Computed values

With LDA, we obtain for Ta$_{2}$CO [P-3m1] a volume of 10.9 Å³ per atom.

Calculations on L12 Pt3Ni [Pm-3m] with r2SCAN+SOC (remark: doubtful: the run may have ended in a false, metastable or unconverged electronic or spin state) yield a density of states within about 0.2 eV of the Fermi level of 1.339 states/eV per atom, a largest spin moment on one atom of 0.971 μB and a largest orbital moment on one atom, in size of 0.070 μB.

Calculations on CaMg$_{3}$In$_{2}$ [C2/m] with r²SCAN yield a mean Bader basin volume (Ca) of 16.1 Å³, a mean Bader basin volume (Mg) of 11.2 Å³ and a mean Bader basin volume (In) of 50.7 Å³.

With GGA-PBEsol, we obtain for Nb$_{4}$W$_{5}$ [P-3m1] a bulk modulus of 256 GPa.

With r2SCAN+rVV10, we obtain for CsSmCdTe$_{3}$ [Cmcm] an energy of formation of -1.31 eV per atom.

Calculations on a single manganese impurity atom in rock-salt HfN with r²SCAN (remark: it replaces Hf; with a chemical potential of -1.16 eV for the replaced atom) yield a heat of solution from its element of 0.89 eV.

With r²SCAN, we obtain for the (102) surface plane of Dion–Jacobson RbNdTa$_{2}$O$_{7}$ [P4/mmm] (top layer half a plane of O, then O and O, from the bulk band edges) (remark: 4f levels left out) a surface ionization energy of 6.52 eV.

Calculations on the (010) surface of Ag2CdTiS4 [Pmn21] with r2SCAN+rVV10 yield a surface energy of 0.32 J/m².

Calculations on MgGeBi$_{2}$ [I-42d] with GGA-PBEsol yield a lowest optical phonon at the zone centre (negative if imaginary) of 12.62 cm⁻¹.

Calculations on ScZr$_{2}$Sn [P4/mmm] with r²SCAN yield a mean energy of a set of vacancies of 1.62 eV.

With r2SCAN+rVV10, we obtain for Y$_{5}$In$_{2}$Bi$_{2}$ [Cmce] a calculated band gap of 0.00 eV.

Calculations on $\mathrm{V_{O}}$ in Ba$_{3}$(AsO$_{4}$)$_{2}$ [R-3m] (18h position, fractional coordinates 0.16, 0.84, 0.57, optimal growth conditions for forming this defect) with r2SCAN with HSE06 band edges (remark: further charges may be stable) yield a formation energy with Fermi level in mid gap of 0.29 eV.

With r²SCAN, we obtain for La$_{2}$Ir$_{3}$InGa$_{4}$ [P-4m2] a shear modulus of 24.6 GPa, a Young's modulus of 69.1 GPa, a Poisson ratio of 0.41, a density of 10.5 g/cm³, a hydrostatic bulk modulus of 122 GPa and a universal anisotropy index of 1.4.

Calculations on BaEu$_{6}$H$_{2}$Si$_{3}$B$_{6}$O$_{26}$ [P6mm] with r²SCAN yield an electrons per atom (filled shells, H 1s) of 0.3, a band centre from the valence band top (filled shells, H 1s) of -5.49 eV, an electrons per atom (filled shells, Si 3p) of 0.9, a band centre from the valence band top (filled shells, Si 3p) of -4.33 eV, an electrons per atom (filled shells, B 2p) of 1.0 and a band centre from the valence band top (filled shells, B 2p) of -5.36 eV.

With SCAN, we obtain for ordered Sn$_{0.25}$Si$_{0.375}$Ge$_{0.375}$ [Cm] (remark: doubtful: it includes the strain energy of another functional's geometry) an energy of formation of 0.08 eV per atom.

With r²SCAN, we obtain for the 119Sn Mössbauer spectrum of Ba2SnGe2 [Cmmm] an isomer shift against CaSnO3 or SnO2 (Sn) of 2.44 mm/s, a quadrupole splitting (Sn) of 2.33 mm/s, a field gradient Vzz (Sn) of -25.9 ×10²¹ V/m² and a field gradient's asymmetry (Sn) of 0.73.

With r2SCAN + spin-orbit coupling, we obtain for HfCoNi$_{2}$ [P4/mmm] a spin magnetisation of 0.19 T.

With r²SCAN, we obtain for AgIn$_{2}$AsS$_{2}$ [I-4m2] a volume of 25.9 Å³ per atom.

With r2SCAN+rVV10, we obtain for La$_{4}$N$_{2}$Se$_{3}$ [Pnma] a hole mass (along a) of 0.33 m_e, a hole mass (along c) of 3.6 m_e and a hole mass (along b) of 3.8 m_e.

Calculations on ZrNbAl$_{4}$ [P6/mmm] with SevenNet-0 (machine-learned potential) yield a volume of 17.4 Å³ per atom.

Calculations on SrMgNi$_{2}$Si$_{2}$ [P-3m1] with PBEsol+DMFT yield a calculated band gap of 0.00 eV.

Calculations on the (001) surface plane of VPtB [Cmcm] (t$_{film}$ = 7.3 Å) with r2SCAN+SOC (remark: doubtful: it includes the strain energy of another functional's geometry) yield a surface energy of 2.93 J/m².

With r²SCAN, we obtain for HfZrPd$_{3}$ [C2/m] an interband ε2 (0.5 eV) of 65, an interband ε2 (0.75 eV) of 40, an interband ε2 (1 eV) of 30, an interband ε2 (1.25 eV) of 22, an interband ε2 (1.5 eV) of 17 and an interband ε2 (2 eV) of 12.

With r2SCAN with HSE06 band edges, we obtain for V on Cu's site in Cu3VSe4 [P-43m] (remark: further charges may be stable) a transition level above valence band (+1/0) of 0.70 eV, a transition level below conduction band (+1/0) of 1.03 eV, a transition level above valence band (0/-1) of 1.40 eV and a transition level below conduction band (0/-1) of 0.34 eV.

Calculations on RbNiPu2S4 [Cmcm] with r²SCAN yield an energy of formation of -1.73 eV per atom.

Calculations on TaNbB$_{3}$ [Cmcm] with r2SCAN with the coupling to phonons yield a Sommerfeld coefficient γ in r2SCAN of 4.51 mJ/(mol K²).

With r²SCAN, we obtain for the (010) surface of LaSi3N5 [P212121] (ending in N over Si) an outer atoms move out from slab middle (N) of -0.09 Å.

Calculations on $\mathrm{N_{O}}$ in KNa$_{2}$BO$_{3}$ [Pmmn] (4f (0.54, 0.25, 0.66), growth limit minimizing the defect's ΔH$_{f}$) with r2SCAN with HSE06 band edges yield a formation energy with Fermi level in mid gap of 1.44 eV.

With HSE06+D3(BJ), we obtain for SnHf2S2Se4 [C2] a calculated smallest direct gap of 0.990 eV and a hole mass (harmonic mean over directions) of 0.443 m_e.

With r²SCAN, we obtain for Ti$_{6}$Ni$_{7}$Ga$_{16}$ [Fm-3m] a reflectance (450 nm) of 49 %, a reflectance (550 nm) of 54 %, a reflectance (633 nm) of 57 % and a reflectance (650 nm) of 57 %.

With r2SCAN+rVV10, we obtain for amorphous C61Si39 at 2.719 g/cm³ (remark: a learned potential made the glass) a harmonic heat capacity (100 K) of 0.159 J/(g K), a harmonic heat capacity (150 K) of 0.331 J/(g K), a harmonic heat capacity (200 K) of 0.498 J/(g K), a harmonic heat capacity (250 K) of 0.644 J/(g K), a harmonic heat capacity (300 K) of 0.765 J/(g K) and a harmonic heat capacity (400 K) of 0.942 J/(g K).

Calculations on CaTl$_{2}$GeSe$_{4}$ [I-42m] with GGA-PBEsol yield a lowest optical phonon at the zone centre (negative if imaginary) of 17.36 cm⁻¹.